Q: What does r2SCAN+rVV10 give for amorphous CH (atomic ratio C:H = 67:33, density 2.654 g/cm³) (remark: a learned potential made the glass)?
A: The Young's modulus is 486.520 GPa, the mean coordination is 3.762, the mean bond length is 1.511 Å, the formation energy is 0.326 eV/atom and the pressure is 23.046 GPa.

Q: What does DFT (r2SCAN) give for GdFeB4 [Pbam]?
A: The Young's modulus is 415 GPa, the Poisson ratio is 0.14, the density is 7.27 g/cm³, the hydrostatic bulk modulus is 190 GPa, the universal anisotropy index is 0.13 and the bulk over shear modulus is 1.05.

Q: What does r2SCAN+rVV10 give for amorphous silicon-carbon (44 at.% Si and 56 at.% C, density 2.484 g/cm³) (remark: a learned potential made the glass)?
A: The Young's modulus is 228.125 GPa, the mean bond length is 1.892 Å, the formation energy is 0.365 eV/atom and the pressure is -10.527 GPa.

Task: estimate the r2SCAN+rVV10 result for amorphous SiC (density 2.487 g/cm³) (remark: a learned potential made the glass).
Answer: Young's modulus 215.797 GPa, mean bond length 1.937 Å, formation energy 0.265 eV/atom and pressure -12.229 GPa

Task: estimate the r2SCAN+rVV10 result for amorphous Si-H-C (24 at.% H and 8 at.% C, balance Si, density 2.357 g/cm³) (remark: a learned potential made the glass).
Answer: Young's modulus 109.829 GPa, mean coordination 4.004, mean bond length 2.275 Å, formation energy 0.206 eV/atom and pressure 5.806 GPa

Q: What does r2SCAN+rVV10 give for amorphous C63H37 at 1.872 g/cm³ (remark: a learned potential made the glass)?
A: The Young's modulus is 139 GPa, the mean coordination is 3.30, the mean bond length is 1.451 Å, the formation energy is 0.179 eV/atom and the pressure is 5.1 GPa.

Task: estimate the r2SCAN+rVV10 result for amorphous B75C20H5 at 1.956 g/cm³ (remark: a learned potential made the glass).
Answer: Young's modulus 225.166 GPa, mean coordination 4.998, mean bond length 1.748 Å, formation energy 0.301 eV/atom and pressure -8.236 GPa

Task: estimate the r2SCAN+rVV10 result for amorphous CH (atomic ratio C:H = 73:27, density 2.521 g/cm³) (remark: a learned potential made the glass).
Answer: Young's modulus 393.070 GPa, mean coordination 3.547, mean bond length 1.495 Å, formation energy 0.370 eV/atom and pressure 15.840 GPa